Formula & Space group & Functional & Result \\
\hline
ScTi2Sn & Cmcm & r2SCAN meta-GGA & energy above the ground-state hull 0.0 meV/atom; cohesive energy 4.61 eV atom⁻¹; N(E_F) 0.63 per eV per atom; γ_bare 5.96 mJ/(mol K²); theoretical density 5.25 g cm⁻³; spin-orbit-corrected formation energy per atom -0.445 eV atom⁻¹ \\
Ni12Pt3Cu & P4/mmm, tetragonal & r2SCAN meta-GGA & energy above the ground-state hull 20 meV/atom; cohesive energy 4.85 eV atom⁻¹; N(E_F) 1.10 per eV per atom; γ_bare 41.6 mJ/(mol K²); theoretical density 12.11 g cm⁻³; spin-orbit-corrected formation energy per atom -0.052 eV atom⁻¹ \\
K2MgRuH6 & P-3m1, trigonal & r2SCAN meta-GGA & phonon entropy S_ph(50 K) 20 J/(mol K); phonon entropy S_ph(100 K) 59 J/(mol K); phonon entropy S_ph(200 K) 120 J/(mol K); phonon entropy S_ph(298 K) 168 J/(mol K); phonon entropy S_ph(600 K) 282 J/(mol K); phonon entropy S_ph(1000 K) 389 J/(mol K) \\
HfTiAl2 & P4/mmm & PBEsol+DMFT & electronic specific-heat coefficient γ 9.676 mJ/(mol K²) \\